{"compound": "Ti6NiPd5", "space_group": "C2/m", "method": "r2SCAN", "d(log moment)/d(log volume)": 1.00}
{"compound": "Zn3Al2SeS5", "space_group": "R3", "system": "conduction electrons", "method": "r²SCAN + SOC", "S at carrier concentration 1e+18 cm⁻³ and T = 300 K [μV/K]": -309, "S at carrier concentration 1e+19 cm⁻³ and T = 300 K [μV/K]": -132, "S at carrier concentration 1e+20 cm⁻³ and T = 300 K [μV/K]": -41}
{"compound": "CsC4O2N2H3S", "space_group": "C2/m", "method": "r2SCAN", "electron effective mass at 12° from the c axis [m_e]": 2.6, "m_e* (12° from a*) [m_e]": 9.4, "electron effective mass along the b axis [m_e]": 15}
{"compound": "BaAg2Al", "space_group": "P63/mmc", "method": "r2SCAN", "L*": 85, "CIELAB a* (+ red, − green)": -3, "yellowness (b*)": 18, "chroma in the CIE L*a*b* colour space": 18}
{"compound": "MgNi2Al", "space_group": "Fm-3m", "system": "(110) slab, 8.3 Å slab", "method": "PBEsol", "average DOS within approximately ±0.2 eV of the Fermi level [states/eV per atom]": 0.480}
{"compound": "HfCoGa5", "space_group": "P4/mmm", "method": "r2SCAN", "magnetization M [μB/atom]": 0.0}
{"compound": "V2FeRh3", "space_group": "Cmmm", "method": "r2SCAN", "elastic stiffness C11 [GPa]": 297, "elastic stiffness C12 [GPa]": 169, "elastic stiffness C13 [GPa]": 178, "elastic stiffness C22 [GPa]": 303, "elastic stiffness C23 [GPa]": 164, "elastic stiffness C33 [GPa]": 353}
{"compound": "(In2O3)0.705(SnO2)0.214(Al2O3)0.08 glass", "method": "r²SCAN with HSE06's shift", "remark": "a learned potential made the glass", "n(633 nm)": 2.095}
{"compound": "Ba2ZnIn3Al4", "space_group": "P-4m2", "method": "r2SCAN", "5p orbital population per Ba atom (occupied states)": 5.9, "centre of gravity of the occupied Ba 5p states with respect to the Fermi energy [eV]": -13.71, "3d orbital population per Zn atom (occupied states)": 10, "centre of gravity of the occupied Zn 3d states with respect to the Fermi energy [eV]": -7.29, "5s orbital population per In atom (occupied states)": 1.1, "centre of gravity of the occupied In 5s states with respect to the Fermi energy [eV]": -6.06}
{"compound": "AgCO2", "space_group": "P21/c", "method": "the study of doping limits (r²SCAN, against HSE06's band edges)", "n-type pinning energy below the CBM [eV]": 1.73}
{"compound": "SrTiAsO", "space_group": "P63mc", "method": "r2SCAN", "mean atomic volume [A^3/atom]": 22}
{"compound": "jadeite (NaAlSi2O6)", "space_group": "C2/c", "system": "(11-1) surface, ending in NaO over SiO, from the bulk band edges", "method": "HSE06", "surface ionisation energy [eV]": 8.4}
{"compound": "Zr4TaGa3", "space_group": "I4/mcm", "method": "r2SCAN", "d(log moment)/d(log volume)": 1.19, "bulk modulus B [GPa]": 126}
{"compound": "ZrTa5C5", "space_group": "C2/m", "method": "r2SCAN", "shortest Ta–C bond length [Å]": 2.13, "shortest Zr–C bond length [Å]": 2.26}
{"compound": "Ca4RuGa", "space_group": "C2/c", "method": "r2SCAN", "unscreened plasma frequency [eV]": 2.51, "RMS Fermi velocity [×10⁵ m/s]": 4.32, "resistivity–mean free path product (ρλ) [×10⁻¹⁶ Ω m²]": 36.7, "smallest intraband plasma frequency [eV]": 1.43, "Drude plasma energy (maximum over directions) [eV]": 3.79, "resistivity–mean free path product along the best axis [×10⁻¹⁶ Ω m²]": 17.5}
{"compound": "Ba4CaCu2Cr4F28", "space_group": "C2", "method": "r²SCAN+U", "hull distance [meV/atom]": 20, "density [g cm⁻³]": 4.50}
{"compound": "Mg3CdTe4", "space_group": "P-43m", "system": "Cd vacancy (VCd)", "method": "r²SCAN+rVV10 with HSE06 band edges", "emission FWHM at 300 K for electron capture in charge state -1 [eV]": 0.30}
{"compound": "C8H10O8P2U", "space_group": "P21/c", "method": "r²SCAN+rVV10", "elastic stiffness C46 [GPa]": 1.9}
{"compound": "HgCdSe2", "space_group": "P3m1", "system": "conduction electrons", "method": "r²SCAN + SOC", "remark": "The undoped crystal's own electrons and holes change the coefficient by 10 μV/K or more up to 10¹⁸ per cm³ at 600 K and up to 10¹⁹ at 900 K, and the second set's often at heavier doping and lower temperature too. Those values hang on the gap, and on giving electrons and holes the same relaxation time. r2SCAN usually makes a gap too narrow. HSE06 gives these bands a gap of 0.47 eV", "S at carrier concentration 1e+18 cm⁻³ and T = 300 K [μV/K]": -89, "S at carrier concentration 1e+19 cm⁻³ and T = 300 K [μV/K]": -40}
{"compound": "Tb5S7", "space_group": "C2/m", "method": "r2SCAN", "bare conduction-electron plasma energy E_p [eV]": 2.19, "lowest of the three principal unscreened plasma energies [eV]": 0.97, "energy of the lowest-lying plasmon [eV]": 1.25, "energy width of the transparent range above the plasmon [eV]": 0.23, "total solar absorptance of an opaque surface [%]": 77, "fraction of daylight transmitted by a 10-nm-thick film [%]": 88}
{"compound": "Cs2KEuF6", "space_group": "P-1", "method": "r2SCAN", "calculated band gap E_g [eV]": 1.0}
{"compound": "I41/a SrMoO4(101)/R-3c Al2O3(01-12)", "method": "r²SCAN+rVV10", "work of separation [J/m2]": 0.913, "minimum distance across the interface d_min [Å]": 1.89, "dipole potential step across the interface [eV]": -2.07}
{"compound": "Sr7EuIr2O12", "space_group": "R32", "method": "r2SCAN", "mean atomic volume [A^3/atom]": 15}
{"compound": "Ni5IrPt6", "space_group": "Immm", "method": "r2SCAN", "spontaneous magnetization [T]": 0.52, "DOS spin polarization at E_F [%]": -39}
{"compound": "CePu3I8", "space_group": "C2/m", "method": "r²SCAN+rVV10", "cohesive energy of the solid [eV per atom]": 3.64, "density [g cm⁻³]": 6.40}
{"compound": "Hf2TeS6", "space_group": "C2/m", "method": "r²SCAN+rVV10", "elastic stiffness C44 [GPa]": 29.5, "elastic stiffness C55 [GPa]": 36.7, "elastic stiffness C66 [GPa]": 28.2, "elastic stiffness C15 [GPa]": 22.7, "elastic stiffness C25 [GPa]": 9.3, "elastic stiffness C35 [GPa]": 30.4}
{"compound": "Na4ZnP2", "space_group": "R-3m", "method": "HSE06", "calculated minimum vertical gap between the valence and conduction bands [eV]": 1.76, "calculated band gap including spin-orbit coupling [eV]": 1.59}
{"compound": "BaMg3Zn", "space_group": "P63/mmc", "method": "r2SCAN", "bare conduction-electron plasma energy E_p [eV]": 3.67, "lowest of the three principal unscreened plasma energies [eV]": 3.50, "energy of the lowest-lying plasmon [eV]": 9.61, "Q_LSP (−ε′/ε″) at 633 nm": 0.40, "total solar absorptance of an opaque surface [%]": 36, "fraction of daylight transmitted by a 10-nm-thick film [%]": 26}
{"compound": "MgNi2Cu", "space_group": "I4/mmm", "method": "r2SCAN", "width of the hyperbolic region [eV]": 0.00, "interband ε_2 averaged over 800–2500 nm": 28}
{"compound": "Mn3Os4Si", "space_group": "Im-3m", "system": "(110) slab", "method": "r2SCAN", "γ_surf [J/m2]": 2.7}
{"compound": "Hg3ZrSe2Cl6", "space_group": "P21/c", "method": "HSE06", "high-frequency dielectric constant": 4.49, "refraction index": 2.12, "optical anisotropy Δn": 0.211, "below-bandgap Fresnel reflectance": 0.129, "electronic part of the polarisability (α_el) [Å³ per formula unit]": 41.5}
{"compound": "CdZnSe2", "space_group": "R3m", "system": "Nd on Cd's site", "method": "r²SCAN+rVV10 with HSE06 band edges", "remark": "4f levels left out", "(+/0) level relative to the valence band maximum [eV]": 1.71, "(+/0) level's depth below the conduction band minimum [eV]": 0.02}